DFT results

- PdAg3 in Pm-3m: WC volume of the conventional unit cell (4 atoms) 65.00 Å³, volume per atom 16.25 Å³
- Zr4Ti2C3S3 in C2/c: DFT-r2SCAN volume of the unit cell (48 atoms) 698.9 Å³
- Pd2Ni3 in C2/m: DFT-PBE cell volume (Z = 2) 128.0 Å³, volume per atom 12.80 Å³
- MgMo2Si2 in P4/mbm: DFT-PBEsol unit cell volume (10 atoms) 143.8 Å³